Calculated properties

KPm2AgS4 (Cmcm, orthorhombic) by r2SCAN+rVV10 => cell volume per atom 25 Å3/atom
F-43m CdS(100) on F-43m InAs(100), fit 4 by r2SCAN+rVV10 with HSE06 band edges => valence-band offset (CdS minus InAs) -1.00 eV
MnSnF6 (P312, trigonal) by r2SCAN+U => Vzz at the F nucleus 12.8 ×10²¹ V/m², (Vxx − Vyy)/Vzz at the F site 0.18
Cs4HgSb2 (R-3m, rhombohedral) by r2SCAN+rVV10 => Vzz at the Sb nucleus 23.9 ×10²¹ V/m², (Vxx − Vyy)/Vzz at the Sb site 0.00, Sb quadrupolar coupling magnitude 314 MHz, highest-frequency Sb NQR line 94.3 MHz
TaMoS3Te (P3m1, trigonal) by HSE06+D3(BJ) => cell volume per atom 19 Å3/atom
Ga2AlTe3 (C2/m, monoclinic) by r2SCAN and r2SCAN+rVV10 => static dielectric constant ε0 10
AlGaN2(000-1)–BeAu interface by r2SCAN with HSE06 band edges (remark: this method failed its lab check) => Schottky barrier to the conduction band 2.04 eV, Schottky barrier to the valence band 2.14 eV
Sb2Se2S (R3m) by r2SCAN + SOC (remark: The undoped crystal's own electrons and holes change the coefficient by 10 μV/K or more up to 10¹⁸ per cm³ at 600 K and up to 10¹⁹ at 900 K, and the second set's often at heavier doping and lower temperature too. Those values hang on the gap, and on giving electrons and holes the same relaxation time. r2SCAN usually makes a gap too narrow. HSE06 gives these bands a gap of 0.55 eV) => intrinsic a-axis conductivity normalised by the relaxation time τ at 300 K 0.00061 ×10¹⁸ per Ω m s, intrinsic a-axis conductivity normalised by the relaxation time τ at 600 K 0.12 ×10¹⁸ per Ω m s, intrinsic a-axis conductivity normalised by the relaxation time τ at 900 K 0.91 ×10¹⁸ per Ω m s, c-axis electrical conductivity per relaxation time σ/τ of the undoped material at 300 K 0.00029 ×10¹⁸ per Ω m s, c-axis electrical conductivity per relaxation time σ/τ of the undoped material at 600 K 0.046 ×10¹⁸ per Ω m s, c-axis electrical conductivity per relaxation time σ/τ of the undoped material at 900 K 0.33 ×10¹⁸ per Ω m s
K2CdGeSe4 (I-4, tetragonal) by r2SCAN+rVV10 shifted to the HSE06 gap => RI at 589 nm (polarization ⊥ c) 2.50, index of refraction for c-polarized light (589 nm) 2.33
NbNi8 (I4/mmm, tetragonal) by r2SCAN+rVV10 => ΔHf -0.1 eV per atom
Pr2Ga2Ge (Cmcm, orthorhombic) by r2SCAN meta-GGA (remark: 4f moments left out; the magnetic order is undecided) => max. atomic moment 0.16 μB, saturation magnetic polarisation Js 0.00 T, unsigned degree of spin polarisation at EF 0.00 %, energy gain of the FM state over the most stable alternative spin configuration -1 meV per magnetic atom
Sr2ZnSbAs (Cmc21, orthorhombic) by r2SCAN+rVV10 and r2SCAN => average LO phonon energy 21 meV
C12H12BIN2O3 (P-1, triclinic) by HSE06 hybrid DFT => calculated smallest valence-to-conduction band separation at the same k-point 3.61 eV, calculated SOC-corrected band gap 3.47 eV, calculated spin-orbit-corrected direct band-gap energy 3.55 eV
Fm-3m HfO2(110) covered by F-43m LuNiSb(110) by r2SCAN+rVV10 => ideal work of separation 2.08 J/m2, d_min (film–substrate) 2.07 Å, interface dipole barrier 1.75 eV
brannerite-type MgV2O6 by HSE06 hybrid DFT => calculated band gap Eg 4.2 eV
Hf2Mn3Ir (R-3m, rhombohedral) by r2SCAN meta-GGA (remark: not the ground state) => lowest Γ-point phonon frequency excluding acoustic modes (imaginary reported as negative) 99.34 cm^-1
CsNaMnCl4 (P21/m, monoclinic) by r2SCAN+U+rVV10 => cell volume per atom 29 Å3/atom
CaBe2As2 (P-3m1, trigonal) by r2SCAN meta-GGA => energy above the convex hull 0.0 meV per atom, cohesive energy 3.84 eV per atom, ρ 3.92 g/cc
Ag2ZrTeO6 (R-3) by r2SCAN meta-GGA => electron effective mass 0.36 m_e
RhAs2 (P21/c, monoclinic), at 300 K by r2SCAN meta-GGA => ω at 50% κph accumulation (100 nm grains) 111 cm^-1, ω at 90% κph accumulation (100 nm grains) 198 cm^-1
Rh4Cu3Sb (I4/mmm, tetragonal) by r2SCAN meta-GGA => real dielectric function ε1(633 nm) -1.3, imaginary part of the dielectric constant at a wavelength of 633 nm 22
Sc2S2Se (Immm, orthorhombic), substitutional Y on the Sc site, 1 in 18 by PBE0 => calculated largest energy gap near the Fermi level 2.957 eV, calculated E_gap (HOMO-LUMO) 2.957 eV
Nb4B2SnSe (P-6m2) by DFT (PBEsol) (remark: without LO-TO splitting) => ω_max(Γ) 654 cm^-1
AlZr6N4 (Cmcm, orthorhombic) by r2SCAN meta-GGA => second-order elastic constant C44 101 GPa, second-order elastic constant C55 127 GPa, second-order elastic constant C66 152 GPa